First-principles data

Compound, Space group, Case, Functional, Result
TaRuPd2, P4/mmm, "Ni_Ru, 1-in-8 replacement", optPBE-vdW, density of states N(E) averaged over approximately E_F ± 0.4 eV 0.580 states/eV per atom
YMnRh2, Pmmm, -, r²SCAN, density of states N(E) averaged over approximately E_F ± 0.4 eV 0.430 states/eV per atom; maximum spin magnetic moment on a single atom 4.093 μB
Sc5N4, R-3m, "V_Sc^{0} (site 3 of 3), 36 atoms/cell", r²SCAN, density of states N(E) averaged over approximately E_F ± 0.4 eV 0.174 states/eV per atom
Ta2NbIr, P42/mmc, -, r²SCAN, density of states N(E) averaged over approximately E_F ± 0.4 eV 0.570 states/eV per atom
ScZrNi2, Fm-3m, -, mBEEF, density of states N(E) averaged over approximately E_F ± 0.4 eV 0.826 states/eV per atom
ReSnTeS2Se, Cm, -, GGA-PBEsol, density of states N(E) averaged over approximately E_F ± 0.4 eV 0.413 states/eV per atom
ZrIn2Al, I4/mmm, -, HSE, density of states N(E) averaged over approximately E_F ± 0.4 eV 0.275 states/eV per atom
TiNb5Al2C4, P3m1, "Zr substituting for Nb (site 2 of 5), 1 in 20", SOGGA, density of states N(E) averaged over approximately E_F ± 0.4 eV 0.338 states/eV per atom
Sc6ZnIn, P4/mmm, -, optB88-vdW, density of states N(E) averaged over approximately E_F ± 0.4 eV 1.404 states/eV per atom
YTaCo4B4, P4/mmm, -, HSE12s, density of states N(E) averaged over approximately E_F ± 0.4 eV 0.322 states/eV per atom
PtNiCu2, P4/mmm, -, r²SCAN, density of states N(E) averaged over approximately E_F ± 0.4 eV 1.136 states/eV per atom; electron spin polarization in an energy window around E_F -27.40 %; maximum spin magnetic moment on a single atom 0.328 μB
Sc3SiSe2, Immm, -, r2SCAN+SOC, density of states N(E) averaged over approximately E_F ± 0.4 eV 0.348 states/eV per atom
PdPbSe, Pca21, -, HSE, density of states N(E) averaged over approximately E_F ± 0.4 eV 0.213 states/eV per atom